Calculated properties

Compound  Symmetry  Method  Spacing between the uppermost valence band and the next one of like spin [eV]
Ba2YNpS6  P21/c  r2SCAN+rVV10  0.00